Within r²SCAN with spin–orbit coupling, CoIr3 (Pmmm) is found to have an orbital magnetic moment of cobalt with spins along the b axis of 0.066 Bohr magnetons. Within r²SCAN with spin–orbit coupling, NiPd5As (P4/mmm) is found to have an orbital magnetic moment of nickel with spins along the b axis of 0.083 Bohr magnetons and a Ni orbital moment for magnetization along the c axis of 0.083 Bohr magnetons.